Calculated properties

When Al<sub>3</sub>RuTi<sub>2</sub> (P6<sub>3</sub>/mmc) is calculated with r2SCAN, the mean Ti spin moment together with the spin it induces in its surroundings is 0.31 μ_B. We ran optPBE-vdW on GaAu<sub>2</sub>Y<sub>2</sub> (Cmmm) and found that its minimum optical phonon frequency ω<sub>min</sub> at the Γ point (imaginary modes negative) is 51.70 cm-1.